formula	space group	system	method	remark	result
monoclinic ZnBeTe2	Cm, #8	at T = 600 K	r²SCAN+rVV10	-	lattice thermal conductivity (kL) 6.9 W/(m K); isotope-pure lattice thermal conductivity (LTC) 7.1 W/(m K); lattice thermal conductivity κL for 100 nm grains 3.8 W/(m K); phonon thermal diffusivity Dph 4.3 mm²/s; CV 1.60 MJ/(m³ K); heat-capacity-weighted mean anharmonic linewidth relative to frequency (%) 1.7
orthorhombic CuNiAuO4	Imma, #74	at T = 300 K	r²SCAN+U	metallic, and in good metals electrons carry most of the heat; the lattice part leaves out scattering by electrons, so may be too high	a-axis lattice thermal conductivity 7.4 W/(m K); phonon thermal conductivity along b 7.6 W/(m K); lattice thermal conductivity κl in the c direction 7.9 W/(m K)
hexagonal CaAl2P2	P63/mmc, #194	at T = 300 K	r2SCAN	-	a-axis lattice thermal conductivity 18 W/(m K); phonon thermal conductivity along b 18 W/(m K); lattice thermal conductivity κl in the c direction 12 W/(m K)
2-MnP4	P-1	at 600 K	r2SCAN	-	lattice thermal conductivity (kL) 26 W/(m K); isotope-pure lattice thermal conductivity (LTC) 26 W/(m K); lattice thermal conductivity κL for 100 nm grains 17 W/(m K); phonon thermal diffusivity Dph 9.5 mm²/s; CV 2.69 MJ/(m³ K); heat-capacity-weighted mean anharmonic linewidth relative to frequency (%) 0.45
LaMnSbO6	P312	at 600 K	r²SCAN+U	-	a-axis lattice thermal conductivity 4.6 W/(m K); phonon thermal conductivity along b 4.6 W/(m K); lattice thermal conductivity κl in the c direction 3.5 W/(m K)
monoclinic RbLu(SO4)2	P2/c, #13	at T = 600 K	r2SCAN	-	lattice thermal conductivity (kL) 0.87 W/(m K); isotope-pure lattice thermal conductivity (LTC) 0.87 W/(m K); lattice thermal conductivity κL for 100 nm grains 0.83 W/(m K); phonon thermal diffusivity Dph 0.34 mm²/s; CV 2.54 MJ/(m³ K)
rhombohedral Rb2Ti(IO3)6	R-3, #148	at T = 300 K	r2SCAN	-	lattice thermal conductivity (kL) 1.2 W/(m K); isotope-pure lattice thermal conductivity (LTC) 1.2 W/(m K); lattice thermal conductivity κL for 100 nm grains 1.0 W/(m K); phonon thermal diffusivity Dph 0.58 mm²/s; CV 2.02 MJ/(m³ K); heat-capacity-weighted mean anharmonic linewidth relative to frequency (%) 3.3
orthorhombic SrPdPt2O6	Cmmm, #65	at T = 600 K	r2SCAN	-	a-axis lattice thermal conductivity 16 W/(m K); phonon thermal conductivity along b 14 W/(m K); lattice thermal conductivity κl in the c direction 22 W/(m K)
triclinic MnInCr2O6	P1, #1	at T = 600 K	r²SCAN+U	-	lattice thermal conductivity (kL) 4.9 W/(m K); isotope-pure lattice thermal conductivity (LTC) 4.9 W/(m K); lattice thermal conductivity κL for 100 nm grains 3.5 W/(m K); phonon thermal diffusivity Dph 1.3 mm²/s; CV 3.63 MJ/(m³ K); heat-capacity-weighted mean anharmonic linewidth relative to frequency (%) 3.0
thorite (ThSiO4)	-	at T = 300 K	r2SCAN	-	a-axis lattice thermal conductivity 14 W/(m K); phonon thermal conductivity along b 14 W/(m K); lattice thermal conductivity κl in the c direction 18 W/(m K)
half-Heusler ScPtSb	-	at T = 600 K	r2SCAN	-	lattice thermal conductivity (kL) 5.7 W/(m K); isotope-pure lattice thermal conductivity (LTC) 5.7 W/(m K); lattice thermal conductivity κL for 100 nm grains 3.7 W/(m K); phonon thermal diffusivity Dph 3.0 mm²/s; CV 1.91 MJ/(m³ K); heat-capacity-weighted mean anharmonic linewidth relative to frequency (%) 1.4
orthorhombic SrZnO2	Pnma, #62	at T = 300 K	r2SCAN	-	lattice thermal conductivity (kL) 5.2 W/(m K); isotope-pure lattice thermal conductivity (LTC) 5.3 W/(m K); lattice thermal conductivity κL for 100 nm grains 3.9 W/(m K); phonon thermal diffusivity Dph 2.0 mm²/s; CV 2.56 MJ/(m³ K); heat-capacity-weighted mean anharmonic linewidth relative to frequency (%) 2.7
monoclinic MgAl2TeO6	C2/c, #15	at T = 300 K	r2SCAN	-	a-axis lattice thermal conductivity 9.2 W/(m K); phonon thermal conductivity along b 7.6 W/(m K); lattice thermal conductivity κl in the c direction 11 W/(m K)
LiMnO(AsO4)	P-1	at 600 K	r²SCAN+U	-	lattice thermal conductivity (kL) 3.5 W/(m K); isotope-pure lattice thermal conductivity (LTC) 3.5 W/(m K); lattice thermal conductivity κL for 100 nm grains 3.1 W/(m K); phonon thermal diffusivity Dph 0.97 mm²/s; CV 3.61 MJ/(m³ K); heat-capacity-weighted mean anharmonic linewidth relative to frequency (%) 6.5
In4Sb2S9	P-3c1	at 300 K	r2SCAN	-	a-axis lattice thermal conductivity 1.1 W/(m K); phonon thermal conductivity along b 1.1 W/(m K); lattice thermal conductivity κl in the c direction 1.4 W/(m K)
Sr(VO)2(PO4)2	Fdd2	at 300 K	r²SCAN+U	-	lattice thermal conductivity (kL) 4.3 W/(m K); isotope-pure lattice thermal conductivity (LTC) 4.3 W/(m K); lattice thermal conductivity κL for 100 nm grains 3.1 W/(m K); phonon thermal diffusivity Dph 1.8 mm²/s; CV 2.41 MJ/(m³ K); heat-capacity-weighted mean anharmonic linewidth relative to frequency (%) 1.5
rhombohedral Ni2CrTi3(PO4)6	R3, #146	at T = 600 K	r²SCAN+U	-	a-axis lattice thermal conductivity 2.3 W/(m K); phonon thermal conductivity along b 2.3 W/(m K); lattice thermal conductivity κl in the c direction 2.1 W/(m K)
trigonal Ba3Si6O12N2	P-3, #147	at T = 300 K	r2SCAN	-	a-axis lattice thermal conductivity 3.6 W/(m K); phonon thermal conductivity along b 3.6 W/(m K); lattice thermal conductivity κl in the c direction 2.1 W/(m K)
tetragonal ZnInAlSe4	I-4, #82	at T = 600 K	r²SCAN+rVV10	-	lattice thermal conductivity (kL) 3.0 W/(m K); isotope-pure lattice thermal conductivity (LTC) 3.1 W/(m K); lattice thermal conductivity κL for 100 nm grains 2.0 W/(m K); phonon thermal diffusivity Dph 1.9 mm²/s; CV 1.60 MJ/(m³ K); heat-capacity-weighted mean anharmonic linewidth relative to frequency (%) 2.3
BiMnSbO6	P-31c	at 300 K	r²SCAN+U	-	a-axis lattice thermal conductivity 6.3 W/(m K); phonon thermal conductivity along b 6.3 W/(m K); lattice thermal conductivity κl in the c direction 4.7 W/(m K)
orthorhombic Ba3In2P4	Pnnm, #58	at T = 300 K	r²SCAN+rVV10	-	a-axis lattice thermal conductivity 2.2 W/(m K); phonon thermal conductivity along b 2.3 W/(m K); lattice thermal conductivity κl in the c direction 4.5 W/(m K)
Cd2Ge2AsP3	C2	at 600 K	r2SCAN	-	a-axis lattice thermal conductivity 4.7 W/(m K); phonon thermal conductivity along b 4.3 W/(m K); lattice thermal conductivity κl in the c direction 4.9 W/(m K)
rhombohedral ordered In0.5Al0.5O	R-3m, #166	at T = 300 K	r2SCAN	These force constants put the top of the spectrum at 704 cm⁻¹, where frozen waves give 798, so the fit is doubtful; metallic, and in good metals electrons carry most of the heat; the lattice part leaves out scattering by electrons, so may be too high	lattice thermal conductivity (kL) 36 W/(m K); isotope-pure lattice thermal conductivity (LTC) 36 W/(m K); lattice thermal conductivity κL for 100 nm grains 20 W/(m K); phonon thermal diffusivity Dph 14 mm²/s; CV 2.65 MJ/(m³ K); heat-capacity-weighted mean anharmonic linewidth relative to frequency (%) 0.98
trigonal SrCu2GeS4	P3221, #154	at T = 300 K	r2SCAN	-	a-axis lattice thermal conductivity 1.8 W/(m K); phonon thermal conductivity along b 1.8 W/(m K); lattice thermal conductivity κl in the c direction 1.7 W/(m K)
Y2ZnTiO6	R3	at 600 K	r2SCAN	-	a-axis lattice thermal conductivity 2.9 W/(m K); phonon thermal conductivity along b 2.9 W/(m K); lattice thermal conductivity κl in the c direction 2.5 W/(m K)
tetragonal Ca2BiH	P4/nmm, #129	at T = 300 K	r2SCAN	-	lattice thermal conductivity (kL) 3.3 W/(m K); isotope-pure lattice thermal conductivity (LTC) 3.3 W/(m K); lattice thermal conductivity κL for 100 nm grains 2.4 W/(m K); phonon thermal diffusivity Dph 2.3 mm²/s; CV 1.41 MJ/(m³ K); heat-capacity-weighted mean anharmonic linewidth relative to frequency (%) 2.4
γ-MnS	P63mc	at 300 K	r2SCAN	-	a-axis lattice thermal conductivity 16 W/(m K); phonon thermal conductivity along b 16 W/(m K); lattice thermal conductivity κl in the c direction 17 W/(m K)
rhombohedral MgTe6O13	R-3, #148	at T = 600 K	r2SCAN	-	a-axis lattice thermal conductivity 1.2 W/(m K); phonon thermal conductivity along b 1.2 W/(m K); lattice thermal conductivity κl in the c direction 1.0 W/(m K)
monoclinic Pb2PdCl6	P21/c, #14	at T = 300 K	r²SCAN+rVV10	-	a-axis lattice thermal conductivity 0.68 W/(m K); phonon thermal conductivity along b 0.60 W/(m K); lattice thermal conductivity κl in the c direction 0.61 W/(m K)
orthorhombic MgV4O10	Amm2, #38	at T = 300 K	r²SCAN+U	-	lattice thermal conductivity (kL) 2.9 W/(m K); isotope-pure lattice thermal conductivity (LTC) 2.9 W/(m K); lattice thermal conductivity κL for 100 nm grains 2.4 W/(m K); phonon thermal diffusivity Dph 1.3 mm²/s; CV 2.21 MJ/(m³ K); heat-capacity-weighted mean anharmonic linewidth relative to frequency (%) 4.0
monoclinic MgAsS3	C2/m, #12	at T = 300 K	r²SCAN+rVV10	-	a-axis lattice thermal conductivity 9.6 W/(m K); phonon thermal conductivity along b 8.8 W/(m K); lattice thermal conductivity κl in the c direction 2.8 W/(m K)
cubic CaY2S4	Fd-3m, #227	at T = 300 K	r²SCAN+rVV10	-	lattice thermal conductivity (kL) 5.4 W/(m K); isotope-pure lattice thermal conductivity (LTC) 5.4 W/(m K); lattice thermal conductivity κL for 100 nm grains 3.2 W/(m K); phonon thermal diffusivity Dph 3.8 mm²/s; CV 1.42 MJ/(m³ K); heat-capacity-weighted mean anharmonic linewidth relative to frequency (%) 1.3